| formula | symmetry | case | measured | theory | result |
|---|---|---|---|---|---|
| hcp Ca | - | initial structure: hcp | - | PBE | electronic density of states near the Fermi level (within about 0.2 eV) 1.235 states/eV per atom; Fermi velocity averaged over the Fermi surface 3.296 10⁵ m/s; orientationally averaged unscreened plasma frequency 3.216 eV; ab-plane unscreened plasma frequency 2.893 eV; intraband plasma energy for polarisation parallel to the c axis 3.781 eV; direction-averaged ρλ 21.77 10⁻¹⁶ Ω m² |
| C49 TiSi2 | Cmcm | - | - | LDA | electronic density of states near the Fermi level (within about 0.2 eV) 0.260 states/eV per atom |
| Al1 Co1 Mo1 Ti1 | F-43m | - | - | LDA (VWN) | electronic density of states near the Fermi level (within about 0.2 eV) 1.360 states/eV per atom; spin polarisation in the vicinity of the Fermi level -6.40 %; maximum local spin moment 1.145 μ_B |
| Co1 Cu3 Mn1 Pd3 | P-4m2 | - | - | PBEsol | electronic density of states near the Fermi level (within about 0.2 eV) 1.097 states/eV per atom; spin polarisation in the vicinity of the Fermi level -69.93 %; maximum local spin moment 3.723 μ_B |
| AlB2-type NbB<sub>2</sub> | P6/mmm | uniaxially strained by -0.5% along [0001] | - | rev-vdW-DF2 | electronic density of states near the Fermi level (within about 0.2 eV) 0.343 states/eV per atom; Fermi velocity averaged over the Fermi surface 8.193 10⁵ m/s; E<sub>strained</sub> − E<sub>unstrained</sub> 0.245 meV/atom; σ (uniaxial, tension positive) -1.742 GPa |
| B2 YMg | Pm-3m | - | - | LDA | electronic density of states near the Fermi level (within about 0.2 eV) 1.223 states/eV per atom; Fermi velocity averaged over the Fermi surface 2.899 10⁵ m/s |
| C2 Hf1 Nb1 | R-3m | - | - | PBEsol | electronic density of states near the Fermi level (within about 0.2 eV) 0.310 states/eV per atom; Fermi velocity averaged over the Fermi surface 6.474 10⁵ m/s; orientationally averaged unscreened plasma frequency 5.721 eV; ab-plane unscreened plasma frequency 5.609 eV; intraband plasma energy for polarisation parallel to the c axis 5.939 eV; direction-averaged ρλ 10.54 10⁻¹⁶ Ω m² |
| Ta | Im-3m | at 4.5 GPa | Ta (Im-3m) at ambient pressure: plasma energy 6.2 eV | revPBE | electronic density of states near the Fermi level (within about 0.2 eV) 1.272 states/eV per atom; Fermi velocity averaged over the Fermi surface 6.262 10⁵ m/s; orientationally averaged unscreened plasma frequency 9.251 eV; direction-averaged ρλ 4.067 10⁻¹⁶ Ω m² |